Simulation summary

At the DFT (r2SCAN) level, Rh2Nb2B3 (Pc) shows a formation enthalpy of -0.66 eV atom⁻¹.
At the r²SCAN+rVV10 level, As4O5Cl2 (P21/c) shows a formation enthalpy of -1.17 eV atom⁻¹.
At the LAK level, Sn3Lu5 (P63/mcm) shows a formation enthalpy of -0.60 eV atom⁻¹.
At the DFT (LDA) level, Pt4Cu3Sn (I4/mmm) (remark: doubtful: it includes the strain energy of another functional's geometry) shows a formation enthalpy of -0.22 eV atom⁻¹.
At the DFT (r2SCAN) level, SrScAg2 (P4/mmm) shows a formation enthalpy of -0.22 eV atom⁻¹.
At the DFT (r2SCAN) level, ZnPdRhCa2 (Imm2) shows a formation enthalpy of -0.61 eV atom⁻¹.
According to DFT (r2SCAN), monoclinic CoGe has a formation enthalpy of -0.05 eV atom⁻¹.
According to hybrid DFT (HSE06), CdNa2Ge2S6 (Cc) has a formation enthalpy of -0.78 eV atom⁻¹.
At the DFT (r2SCAN) level, AlIr3Fe4 (Immm) shows a formation enthalpy of -0.37 eV atom⁻¹.
At the DFT (r2SCAN) level, Na3AsS4 (Pmn21) shows a formation enthalpy of -0.89 eV atom⁻¹.
According to r²SCAN+rVV10, Ag2TlRb2Br7 (I4/mmm) has a formation enthalpy of -1.01 eV atom⁻¹.
According to r²SCAN+rVV10, tetragonal InTlTe2 (I4/mcm) has a formation enthalpy of -0.48 eV atom⁻¹.
According to OFR2, PdCo6Fe (Pmm2) (remark: doubtful: it includes the strain energy of another functional's geometry) has a formation enthalpy of 0.06 eV atom⁻¹.
At the DFT (r2SCAN) level, Ga5Cu (P21/m) shows a formation enthalpy of 0.02 eV atom⁻¹.
At the DFT (r2SCAN) level, Hf2ScN (C2221) shows a formation enthalpy of -0.99 eV atom⁻¹.
According to r²SCAN+rVV10, KNa3Al4Se6 (C2/m) has a formation enthalpy of -1.14 eV atom⁻¹.
At the DFT (r2SCAN) level, Au2Hf8SiGeC4 (Imm2) shows a formation enthalpy of -0.86 eV atom⁻¹.
According to r²SCAN+rVV10, RbLiSnSe3 (P21/m) has a formation enthalpy of -0.98 eV atom⁻¹.
At the DFT (r2SCAN) level, CoMnHf2 (Fm-3m) shows a formation enthalpy of -0.19 eV atom⁻¹.
According to rVV10, SnCdO2 (Imma) has a formation enthalpy of -1.15 eV atom⁻¹.
At the DFT (r2SCAN) level, Rh6Sn3B2Bi2 (P-62m) shows a formation enthalpy of -0.39 eV atom⁻¹.
According to DFT (r2SCAN), Tl2Sr2NpO6 (C2/m) has a formation enthalpy of -2.48 eV atom⁻¹.
At the r²SCAN+rVV10 level, Rb2Te3 (Pnma) shows a formation enthalpy of -0.87 eV atom⁻¹.
According to r²SCAN+U, V2MgCuO6 (P1) has a formation enthalpy of -2.26 eV atom⁻¹.
According to optB86b-vdW, AuPbBi (P4/nmm) has a formation enthalpy of 0.00 eV atom⁻¹.
At the WC level, PdYGe2 (R-3m) shows a formation enthalpy of -0.78 eV atom⁻¹.
According to r²SCAN+rVV10, Hg2CdTe2Se (Cmc21) has a formation enthalpy of -0.31 eV atom⁻¹.
According to r²SCAN+U, KU2O6 (F-43m) has a formation enthalpy of -3.16 eV atom⁻¹.
At the hybrid DFT (HSE06) level, Al2BeMgSrN4 (P2/m) shows a formation enthalpy of -1.15 eV atom⁻¹.
At the HSEsol level, orthorhombic SnCd2O4 shows a formation enthalpy of -1.42 eV atom⁻¹.
According to DFT (r2SCAN), Zr6O (R-3) (spin polarization neglected) has a formation enthalpy of -0.88 eV atom⁻¹.
At the PET-MAD-S 1.6 (machine-learned potential) level, TaW3N4 (Pm) shows a formation enthalpy of -0.33 eV atom⁻¹.